Calculations on CeGdAl2O6 in Imm2 with r2SCAN+U yield a local magnetic moment on Ce of -0.93 Bohr magnetons and a local magnetic moment on Gd of 6.88 Bohr magnetons.